| crystal | space group | method | remark | result |
|---|---|---|---|---|
| Ge2C3 | R3m, no. 160 | r2SCAN+rVV10 | - | unit cell volume (hexagonal axes) 334.8 Å³; number of atoms in the cell 30; volume per atom 11.16 Å³ |
| HgBr2 | R-3m, no. 166 | DFT-LDA | - | unit cell volume (hexagonal axes, Z = 3) 250.5 Å³; volume per atom 27.83 Å³ |
| NbMo | Pm-3m, no. 221 | MACE-MPA-0 (machine-learned potential) | - | unit cell volume 33.80 Å³; number of atoms in the cell 2 |
| ZnWO4 | P2/c | r²SCAN | - | unit cell volume (12 atoms) 131.4 Å³ |
| HgIn2Te3Se | Cm, no. 8 | GGA-PBEsol | - | unit cell volume (14 atoms) 464.3 Å³; volume per atom 33.16 Å³ |
| Sb2Te3 | R-3m, no. 166 | CHGNet 0.3.0+D3(BJ) (machine-learned potential) | - | unit cell volume (hexagonal axes) 474.2 Å³; number of atoms in the cell 15 |
| ScIn | Cmcm | r²SCAN | - | unit cell volume 371.0 Å³; number of atoms in the cell 16; volume per atom 23.19 Å³ |
| CaMg3La2Ni4 | C222, no. 21 | N12 | - | unit cell volume (Z = 2) 404.7 Å³; volume per atom 20.24 Å³ |
| Cr3Si-type Mo3Al | - | AM05 | - | unit cell volume 118.7 Å³; number of formula units Z 2 |
| MgLaSc2Pd4 | R-3m, no. 166 | PET-OMAD-S (machine-learned potential) | - | unit cell volume (hexagonal axes, 24 atoms) 458.6 Å³; volume per atom 19.11 Å³ |
| Tl2PbHfSe4 | C2/c, no. 15 | r2SCAN+rVV10 | - | unit cell volume 894.7 Å³; number of formula units Z 4 |
| V6BP2 | P-62m | r²SCAN | - | unit cell volume 106.6 Å³; number of formula units Z 1 |
| TlAl2AsSe6 | P1, no. 1 | r2SCAN+rVV10 | - | unit cell volume (Z = 1) 267.3 Å³ |
| IrCo5 | Amm2, no. 38 | SevenNet-l3i5 (machine-learned potential) | - | unit cell volume 139.6 Å³; number of atoms in the cell 12 |
| Sc2Mn4SiGeC2 | Amm2, no. 38 | CHGNet 0.3.0 (machine-learned potential) | doubtful: it relaxed to a cell whose proportions differ from the given one's by over 8% | unit cell volume 256.8 Å³; number of formula units Z 2 |
| Ni2O(SO4)2·9H2O | P1, no. 1 | r2SCAN+rVV10 | - | unit cell volume (Z = 1) 336.4 Å³ |
| Ag2S | P43212, no. 96 | GGA-PBEsol | - | unit cell volume 230.1 Å³; number of formula units Z 4 |
| MgZr2SnO6 | Pc | r2SCAN+rVV10 | - | unit cell volume (Z = 8) 1006 Å³ |
| PaTaMn2H6 | R-3m, no. 166 | r²SCAN | - | unit cell volume (hexagonal axes, 30 atoms) 252.3 Å³ |
| RbScZnBr3Cl3 | P1, no. 1 | SevenNet-l3i5+D3(BJ) (machine-learned potential) | - | unit cell volume 275.1 Å³; number of atoms in the cell 9 |
| ZrVSi | P4/nmm | SCAN | - | unit cell volume 97.49 Å³; number of atoms in the cell 6 |
| Sc2PC | R-3m, no. 166 | GGA-PBEsol | - | unit cell volume (hexagonal axes) 180.7 Å³; number of formula units Z 3 |
| wurtzite-derived Zn2PN3 | - | r²SCAN | - | unit cell volume 250.8 Å³; number of formula units Z 4; volume per atom 10.45 Å³ |
| Mg5SiP2 | R-3m, no. 166 | r²SCAN | - | unit cell volume (hexagonal axes, Z = 3) 482.2 Å³ |
| Cr6GaP | Pm-3, no. 200 | r²SCAN | - | unit cell volume 90.53 Å³; number of atoms in the cell 8 |
| half-Heusler ZrCoSb | F-43m, no. 216 | GGA-PBEsol | - | unit cell volume 218.6 Å³; number of formula units Z 4 |
| SnGe2 | Pnnm, no. 58 | GAM | - | unit cell volume 155.4 Å³; number of formula units Z 2 |
| Co3Pd3HfGe4 | Pm | GGA-PBEsol | - | unit cell volume 155.5 Å³; number of atoms in the cell 11 |
| α-Mg | - | GGA-PBEsol | - | unit cell volume (2 atoms) 44.97 Å³ |
| RbAu3S2 | C2/m, no. 12 | r²SCAN | - | unit cell volume 673.6 Å³; number of formula units Z 4 |
| BaCaCu8P4 | C2/m, no. 12 | r²SCAN | - | unit cell volume 458.1 Å³; number of atoms in the cell 28 |
| SnZn6SeTe6 | Cm | PET-OMAD-S (machine-learned potential) | - | unit cell volume (28 atoms) 752.1 Å³ |